DFT results

BaCa2PN (space group Cc) by DFT-PBEsol → E_form -0.97 eV atom⁻¹
CdGeN2 (space group R-3m) by DFT-PBE → frequency of the lowest Γ-point optical mode (negative values denote imaginary frequencies) 75.28 1/cm
Pb4Y3F17 (space group R-3) by r²SCANh → V/N 13.8 Å^3/atom
AcSCl (space group Pnma) by DD-r²SCANH with spin-orbit coupling → computed band gap E_g 4.90 eV